First-principles data

Pt6Si5 [P21/m, #11]; r²SCAN; magnetic moment 0.00 μB per formula unit
BaGaC3 [P6/mmm]; r²SCAN+rVV10; magnetic moment 0.00 μB/formula unit
Pt5Hg4 [I4/mmm, #139]; r²SCAN; magnetic moment per formula unit 0.00 μB
YbAsO4 [I41/amd, #141]; r²SCAN; magnetic moment per formula unit 0.00 μB
ZrCl3 [P63/m]; r²SCAN+D4; net magnetic moment 0.00 μB/formula unit
Si2BP [Cc, #9]; r²SCAN+rVV10; total magnetic moment 0.00 μB/formula unit
MgMnO3 [R3c, #161]; r²SCAN; magnetic moment 3.0 μB per formula unit
MnGaAl2 [I4/mmm, #139]; LDA+SOC (remark: other calculations of this phase find no net moment); magnetic moment per formula unit 1.79 μB
Ba3Sb4O13 [R3m, #160]; r²SCAN; net magnetic moment 0.00 μB/formula unit
PbVO3Cl [P21/c, #14]; r²SCAN+rVV10; magnetic moment 0.00 μB per formula unit
LaVN3 [C2/m, #12]; r²SCAN; total magnetic moment per formula unit 0.00 μB
La6Cu7ScO14 [R-3]; r²SCAN; total spin moment per formula unit 0.00 μB
V3PtS3Se5 [P3m1, #156]; rev-vdW-DF2 (remark: another spin order may be lower); total magnetic moment per formula unit 2.80 μB
SrBiCuS3 [Pnma, #62]; r²SCAN; total spin moment 0.00 μB per formula unit
CoNi12Ag3 [P4/mmm, #123]; r²SCAN (remark: another spin order may be lower); magnetic moment 9.68 μB per formula unit
RbV18S4 [P4/mmm, #123]; r²SCAN (remark: the magnetic order is undecided); magnetic moment 0.60 μB/formula unit
K2ReCl6 [P4/mnc, #128]; r²SCAN+rVV10; net moment per formula unit 0.00 μB
Na2BaSnS4 [Fddd, #70]; PBE; total magnetic moment per formula unit 0.00 μB
Hf3Co2Pd13Sn2 [C2/m]; PBEsol (remark: the magnetic order is undecided); total magnetic moment 1.58 μB/formula unit
TiRe3Ru2B9 [P-62m, #189]; r²SCAN; total magnetic moment per formula unit 0.00 μB
Ta2Mn [I4/mcm, #140]; PBEsol; magnetic moment 0.21 μB/formula unit
KHf4Ta5C8Sb2 [R-3m]; r²SCAN; total magnetic moment per formula unit 0.00 μB
CsGaUS4 [P21/m, #11]; r²SCAN+rVV10; total magnetic moment per formula unit 0.00 μB
sillenite Bi12O16(PO4); r²SCAN; net moment 0.00 μB/formula unit
Ba3Sr3Lu2Ir2O12 [R32, #155]; r²SCAN; total spin moment per formula unit 0.00 μB
CdGaMoO4 [R3m, #160]; r²SCAN+U (remark: the magnetic order is undecided); magnetic moment per formula unit 3.00 μB
BiCu3SnS4 [P3m1, #156]; r²SCAN+rVV10; net magnetic moment 0.00 μB per formula unit
Rb3(CO3)2 [Pnnm, #58]; r²SCAN (remark: the magnetic order is undecided); magnetic moment 1.00 μB per formula unit
Zr3Pt3Sb4 [I-43d, #220]; r²SCAN; total magnetic moment 0.00 μB/formula unit
ScV3O9 [R32, #155]; r²SCAN; net moment 0.00 μB/formula unit
CoNi2B [Pnma, #62]; r²SCAN; magnetic moment per formula unit 1.93 μB
BiSn2Se2Br3 [Cmc21, #36]; r²SCAN+rVV10; net magnetic moment 0.00 μB/formula unit